Simulation summary

With PBE, we obtain for Er₂PrCo₂Ge₂ in Pbcm, No. 57 a volume of the unit cell (Z = 4) of 557.5 Å³ and a volume per atom of 19.91 Å³.
Calculations on Cu₂SbPS₈ in C2, No. 5 with r2SCAN+D3(BJ)-ATM+SOC yield a unit cell volume (24 atoms) of 598.3 Å³.